Calculated properties

When TlSbO4 in P2_1/c (element: Tl) is calculated with r2SCAN, harmonic, the single-axis r.m.s. atomic displacement √⟨u²⟩ of Tl at T = 298 K (r2SCAN meta-GGA) is 0.082 angstrom. We ran MACE-MPA-0 (machine-learned potential) on Mg2Pb2SnS5 in R3m and found that its elastic stiffness coefficient c44 is 38.08 GPa, its Poisson's ratio (Voigt–Reuss–Hill average) is 0.292, its aggregate compressional wave velocity V_P is 4.167 km/s, its transverse acoustic velocity v_T in polycrystalline form is 2.258 km/s and its θ_D from the mean sound velocity is 264.1 K. When Al5Sb3Te3 in I2_12_12_1 is calculated with r2SCAN+rVV10, the crystallographic density D_x is 4.38 g/cc, the energy above the lowest-energy combination of other phases is 5 meV per atom and the cohesive energy per atom is 3.51 eV/atom. When SrNi9P5 in P6_3/mmc is calculated with DFT-r2SCAN, the plasma energy is 2.46 eV, the square root of the mean-square Fermi velocity is 2.37 ×10⁵ m/s, the product of resistivity and mean free path is 20.6 ×10⁻¹⁶ Ω m², the lowest Drude plasma frequency is 1.73 eV, the highest plasma frequency ω_p in any direction is 2.75 eV and the product of bulk resistivity and mean free path (ρ_0λ) along the optimal axis is 17.1 ×10⁻¹⁶ Ω m². When a Ta2Se contact to MoS2 monolayer is calculated with r2SCAN+rVV10, the work per unit area to rigidly separate the interface is 0.361 J/m², the vertical distance between the monolayer and the surface is 3.27 angstrom, the work function Φ of the contact is 3.75 eV and the vacuum-level shift ΔE_vac upon sheet adsorption is 0.638 eV. We ran r2SCAN+rVV10 on R-3m Sb(0001) on R3m InGaZnO4(11-20) (remark: this method failed a lab check: work of separation) and found that its work of separation is 0.53 J/m². When Al4PN2Sb in P-4m2 is calculated with DFT-HSE06, the density of states within about 0.2 eV of the Fermi energy is 0.169 states/eV per atom. When VNi3Rh in Cm is calculated with DFT-r2SCAN, the worst-axis ρ_0λ is 13.1 ×10⁻¹⁶ Ω m² and the degree of transport spin polarisation is 25 %. When CoFeF4 in Pnc2 is calculated with r2SCAN+U, the total magnetic moment per atom is 0.00 Bohr magnetons per atom. When Heusler ScCu2In in Fm-3m is calculated with DFT-r2SCAN, the total e–ph coupling constant is 0.29, the partial λ of the lowest three phonon branches relative to λ_tot is 43 %, the superconducting critical temperature T_c is 0.00 K, the T_c (anisotropic) is 0.00 K, the electronic heat capacity coefficient renormalised by electron-phonon coupling is 4.7 mJ/(K² mol of formula units) and the density of states at the Fermi level for both spins is 0.39 per eV per atom. We ran DFT-r2SCAN on PrSc3(BO3)4 in C2/c and found that its G-modulus is 52.7 GPa, its modulus of elasticity is 142 GPa, its Poisson ratio (ν) is 0.35, its crystallographic density D_x is 3.84 g/cc, its bulk modulus B is 150 GPa and its A^U is 1.9. We ran DFT-r2SCAN on gamma-LiIO3 and found that its ΔE_hull is 0.0 meV per atom, its cohesive energy per atom is 3.27 eV/atom, its crystallographic density D_x is 4.24 g/cc and its formation energy per atom including spin-orbit coupling is -0.985 eV/atom. In the lab, LiIO3 (P63) shows a formation enthalpy of -120.31 kcal/mol (298 K). In the lab, LiIO3 (hexagonal, P63) shows a density of 4.49 g/cm³ (298 K, X-ray density). We ran DFT-r2SCAN on Ga_In (site 2 of 2) in monoclinic InVO4 in C2/m (1 in 4) and found that its theoretical widest band gap in the vicinity of the Fermi level is 3.292 eV and its theoretical E_gap (HOMO-LUMO) is 3.292 eV. When Y2CuSiI2 in P3m1 is calculated with r2SCAN+rVV10, the volume per atom is 27.2 Å³/atom. When MnGe2F6 in P2_1/c is calculated with r2SCAN+U, the Pugh's ratio B/G is 1.43, the longitudinal wave speed c_L is 2.80 km/s, the transverse elastic wave velocity v_t is 1.69 km/s, the mean acoustic wave velocity is 1.86 km/s, the T_Debye is 218 K and the κ_ph,min is 0.53 W/m·K. We ran DFT-r2SCAN on HfTi7N8 in Fm-3m and found that its dω/dP of the highest-frequency phonon is 3.3 cm-1/GPa, its Grüneisen constant of the highest-frequency vibration is 1.42, its γ_min for phonon modes with ω ≥ 50 cm-1 is 1.14 and its bulk modulus is 290 GPa. When Cs2TiF4Cl2 in C2/m (-1.6% biaxial strain in the (001) plane) is calculated with DFT-PBEsol (remark: doubtful), the volume per atom is 26.1 Å³/atom. We ran DFT-r2SCAN on MgCrN2 in P63/mmc and found that its total magnetic moment per atom is 0.00 Bohr magnetons per atom. When YHg2 in P6/mmm is calculated with DFT-r2SCAN, the average Bader volume per Y atom is 17.1 Å³ and the average Bader volume per Hg atom is 27.2 Å³. We ran DFT-r2SCAN on Y3RhSe2 in Immm and found that its worst-axis ρ_0λ is 39.7 ×10⁻¹⁶ Ω m². When YPtGe2 in Immm is calculated with DFT-r2SCAN, the reflectivity for light of wavelength 450 nm is 47 %, the reflectivity for light of wavelength 550 nm is 48 %, the reflectivity for light of wavelength 633 nm is 50 % and the reflectivity for light of wavelength 650 nm is 50 %. We ran TASK on YFeC2 in Cc and found that its density of states within about 0.2 eV of the Fermi energy is 0.443 states/eV per atom. We ran phonons at Γ and the response to a field (r2SCAN+rVV10) on Tl2CdSnTe4 in I-42m (temperature: 900, bands: hse06, carriers: holes, doping: 19) and found that its relative permittivity ε_r (static, AMSET input) is 28.3 and its ħω_po is 9 meV. We ran DFT-HSE06 on RhVTe4 in Cm and found that its theoretical energy band gap is 0.00 eV.